{"compound": "Ga3NiY3Si2", "space_group": "P31m", "system": "neutral Y-site vacancy (VY), 27-atom cell, from the pure elements", "method": "r²SCAN+rVV10", "defect formation enthalpy ΔHf [eV]": 3.31}
{"compound": "ZnCuPtY3Mg3", "space_group": "P3", "system": "neutral Pt on the Mg site (PtMg), 27-atom cell, from the pure elements", "method": "SevenNet-0 (machine-learned potential)", "defect formation enthalpy ΔHf [eV]": -1.69}
{"compound": "Ti7HfC2N2", "space_group": "Pmm2", "system": "neutral Ti-site vacancy (VTi) (site 2 of 5), 36-atom cell, from the pure elements", "method": "HSE", "remark": "doubtful: it includes the strain energy of another functional's geometry", "defect formation enthalpy ΔHf [eV]": 4.23}
{"compound": "TiZr3SeTe7", "space_group": "P3m1", "system": "neutral Se on the Te site (SeTe) (site 7 of 7), 36-atom cell, from the pure elements", "method": "PET-OMat-S (machine-learned potential)", "remark": "doubtful: it includes the strain energy of another functional's geometry", "defect formation enthalpy ΔHf [eV]": -0.44}
{"compound": "Mg2SeI2", "system": "neutral Mg-site vacancy (VMg) in a sheet, 35-atom cell, from the pure elements", "method": "r²SCAN", "defect formation enthalpy ΔHf [eV]": 5.06}
{"compound": "Cu2RbBr3", "space_group": "Cmcm", "system": "neutral interstitial Cu (Cu_i), 24-atom cell, from the pure elements", "method": "r²SCAN", "defect formation enthalpy ΔHf [eV]": 2.34}
{"compound": "InAlAsSb", "space_group": "Cm", "system": "neutral Sb vacancy (site 4 of 4), 32-atom cell, from the pure elements", "method": "r²SCAN", "defect formation enthalpy ΔHf [eV]": 2.50}
{"compound": "V5Si3", "space_group": "I4/mcm", "system": "neutral V vacancy, site 16k at 0.07 0.22 0, V-rich", "method": "r²SCAN", "defect formation enthalpy ΔHf [eV]": 2.98}
{"compound": "Pb2MgSSe2", "space_group": "P3m1", "system": "neutral Mg-site vacancy (VMg), 24-atom cell, from the pure elements", "method": "r²SCAN+rVV10", "remark": "doubtful: it includes the strain energy of another functional's geometry", "defect formation enthalpy ΔHf [eV]": 3.91}
{"compound": "Al3Co", "space_group": "P-3m1", "system": "neutral Al-site vacancy (VAl) (12-fold site), 36-atom cell, Al-rich", "method": "HSE", "remark": "doubtful: it includes the strain energy of another functional's geometry", "defect formation enthalpy ΔHf [eV]": 0.50}
{"compound": "Ru2NiB2", "space_group": "P4/mbm", "system": "neutral H interstitial, 40-atom cell, from the pure elements", "method": "LDA", "remark": "doubtful: it includes the strain energy of another functional's geometry", "defect formation enthalpy ΔHf [eV]": 0.10}
{"compound": "Zr8C3N2", "space_group": "C2/m", "system": "neutral C vacancy (site 1 of 2), 26-atom cell, from the pure elements", "method": "HSE", "remark": "doubtful: it includes the strain energy of another functional's geometry", "defect formation enthalpy ΔHf [eV]": 2.68}
{"compound": "GaCaLiAsS", "space_group": "R-3m", "system": "neutral S-site vacancy (VS), S-rich", "method": "r²SCAN", "defect formation enthalpy ΔHf [eV]": 5.27}
{"compound": "Ni4La2MgGe3", "space_group": "P-4m2", "system": "neutral Ni on the La site (NiLa), 30-atom cell, from the pure elements", "method": "GGA-PBEsol", "defect formation enthalpy ΔHf [eV]": 3.94}
{"compound": "Ca8As2S5", "space_group": "Cmc21", "system": "neutral S vacancy, S-rich", "method": "r²SCAN", "defect formation enthalpy ΔHf [eV]": 5.27}
{"compound": "Nb2Rh4Zn3", "space_group": "C2/m", "system": "neutral Rh vacancy, site 4i at 0.34 0 0.11, Rh-rich", "method": "r²SCAN", "defect formation enthalpy ΔHf [eV]": 2.28}
{"compound": "Co2FeScC", "space_group": "P4/mmm", "system": "neutral Co-site vacancy (VCo), 30-atom cell, from the pure elements", "method": "GGA-PBEsol", "defect formation enthalpy ΔHf [eV]": 1.12}
{"compound": "Bi2Au2Cs", "space_group": "P21/m", "system": "neutral Bi-site vacancy (VBi), Bi-rich", "method": "r²SCAN+rVV10", "defect formation enthalpy ΔHf [eV]": 0.76}
{"compound": "Ba2Pt8As", "space_group": "Cm", "system": "neutral As-on-Pt antisite (next to 1 As), 33-atom cell, from the pure elements", "method": "HSE", "remark": "doubtful: it includes the strain energy of another functional's geometry", "defect formation enthalpy ΔHf [eV]": 0.01}
{"compound": "K2TiO3", "space_group": "Pnma", "system": "neutral O vacancy, O-rich", "method": "r²SCAN+rVV10", "defect formation enthalpy ΔHf [eV]": 5.88}
{"compound": "AlZnMg", "space_group": "P31m", "system": "neutral Zn-site vacancy (VZn) (next to 6 Al and 3 Mg), 27-atom cell, from the pure elements", "method": "GGA-PBEsol", "defect formation enthalpy ΔHf [eV]": 0.95}
{"compound": "TiMo3S8", "space_group": "Pmm2", "system": "neutral S vacancy (site 1 of 4), 24-atom cell, from the pure elements", "method": "rVV10", "defect formation enthalpy ΔHf [eV]": 2.37}
{"compound": "PtCoW2", "space_group": "I4/mmm", "system": "neutral Co-site vacancy (VCo), 36-atom cell, from the pure elements", "method": "r²SCAN+rVV10", "defect formation enthalpy ΔHf [eV]": 2.43}
{"compound": "SnSr4O6", "space_group": "R-3c", "system": "neutral Sr-site vacancy (VSr) (6-fold site), 44-atom cell, from the pure elements", "method": "GGA-PBEsol", "defect formation enthalpy ΔHf [eV]": 7.18}